Calculations on K2NaSbS3 [Cc, no. 9] with r2SCAN yield a unit-cell volume (Z = 4) of 785.4 Å³.
With SevenNet-0 (machine-learned potential), we obtain for Co2GaSn [P4/mmm] (remark: doubtful: it relaxed to a cell whose proportions differ from the given one's by over 8%) a unit-cell volume of 55.87 Å³ and a number of atoms in the cell of 4.